Simulation summary

We ran r2SCAN+SOC on LiIrCdH6 (F-43m) and found that its valence spin splitting is 27 meV, its conduction spin splitting is 0.00 meV and its conduction spin splitting coefficient α is 0.07 eV Å.
When yttrium(III) sulfate (Y₂(SO₄)₃) (R3̄c, no. 167) is calculated with r2SCAN+SOC, the valence spin splitting is 0.00 meV, the valence spin splitting coefficient α is 0.00 eV Å, the conduction spin splitting is 0.00 meV and the conduction spin splitting coefficient α is 0.00 eV Å.
We ran r2SCAN+SOC on Ag₂SnTeO₆ (C2/m, no. 12) and found that its valence spin splitting is 0.00 meV, its valence spin splitting coefficient α is 0.00 eV Å, its conduction spin splitting is 0.00 meV and its conduction spin splitting coefficient α is 0.00 eV Å.
We ran r2SCAN+SOC on CaLuO(BO3) (Pnma) and found that its valence spin splitting is 0.00 meV, its valence spin splitting coefficient α is 0.00 eV Å, its conduction spin splitting is 0.00 meV and its conduction spin splitting coefficient α is 0.00 eV Å.
When Na2CdSnSe2S2 (C2) is calculated with r2SCAN+SOC, the valence spin splitting is 41 meV, the valence spin splitting coefficient α is 0.29 eV Å and the conduction spin splitting is 0.00 meV.
When SrCa₂CdBr₈ (P2/m, no. 10) is calculated with r2SCAN+SOC, the valence spin splitting is 0.00 meV, the valence spin splitting coefficient α is 0.00 eV Å, the conduction spin splitting is 0.00 meV and the conduction spin splitting coefficient α is 0.00 eV Å.
When TlAg₅F₆ (C2/m, no. 12) is calculated with r2SCAN+SOC, the valence spin splitting is 0.00 meV, the valence spin splitting coefficient α is 0.00 eV Å, the conduction spin splitting is 0.00 meV and the conduction spin splitting coefficient α is 0.00 eV Å.
When Ba₄Nb₂O₉ (P3̄m1, no. 164) is calculated with r2SCAN+SOC, the valence spin splitting is 0.00 meV, the valence spin splitting coefficient α is 0.00 eV Å, the conduction spin splitting is 0.00 meV and the conduction spin splitting coefficient α is 0.00 eV Å.